Calculated properties

- NiCuF4 [Cmmm]: r2SCAN+U quadrupole coupling size (Ni) 18.9 MHz, highest NQR line (Ni) 9.45 MHz
- Pu3Ac2BaTe6 [C2/m]: r2SCAN+rVV10 volume 35.1 Å³ per atom
- magnesium tetraboride (MgB4) [Pnma]: AMSET without the carriers' screening of phonons (r2SCAN's bands fitted to HSE06's, with spin-orbit coupling) share of polar phonons in the pure crystal's scattering of holes at 900 K 99 %, ratio of the best axis's peak power factor with holes at 900 K by AMSET to the worst axis's at that doping 2.5, peak power factor with holes at 900 K by AMSET along the best axis 13.6 μW/(cm K²), conductivity with 10¹⁹ holes per cm³ at 900 K by AMSET 57 S/cm, mobility with 10¹⁹ holes per cm³ at 900 K by AMSET 35 cm²/(V s)
- Hf2Ba3O7 [I4/mmm], n-type carriers: r2SCAN + spin-orbit coupling highest power factor over relaxation time (with a coefficient of at least 100 microvolt per K, 300 K) 12 ×10¹⁰ W/(m K² s)
- Y3Zr7Ir4 [C2/m]: r²SCAN plasma frequency 2.11 eV, rms Fermi velocity 2.10 ×10⁵ m/s, resistivity times mean free path 24.7 ×10⁻¹⁶ Ω m², lowest plasma frequency 1.74 eV, highest plasma frequency 2.47 eV, resistivity times mean free path along best axis 18.0 ×10⁻¹⁶ Ω m²
- A15 Nb3Sn [Pm-3n], neutral Nb vacancy, Nb-rich: r²SCAN formation energy 2.04 eV
- antiperovskite SnYb3O [Pm-3m], (110) surface plane, half a layer of YbSnO termination above 2 Yb: r²SCAN tensile surface stress averaged over directions 0.9 N/m
- RhFeO4 [P2_1/c]: r2SCAN+U elastic constant (C11) 305 GPa, elastic constant (C12) 152 GPa, elastic constant (C13) 144 GPa, elastic constant (C22) 212 GPa, elastic constant (C23) 154 GPa, elastic constant (C33) 380 GPa
- α-quartz SiO2 [P3221], C on O's site next to Zr on Si's site: HSE (remark: C_O–Zr_Si(+4) has rearranged away from the named sites; C_O–Zr_Si(+4) may not be converged; the host may rearrange around C_O–Zr_Si(+4); a lower state of C_O–Zr_Si(+4) may be missing) binding energy (positive if they attract) (C_O(+2) + Zr_Si(0) + 2 h⁺ → C_O–Zr_Si(+4)) 2.63 eV
- Hg2Te2O7 [C2/c]: HSE calculated band gap 3.07 eV
- In2K2S3Te [C2], (010) biaxial strain, ε = +2%: HSEsol calculated band gap 2.64 eV
- VK2Se3 [P-1]: r2SCAN+rVV10 mean electron effective mass 6.20 electron masses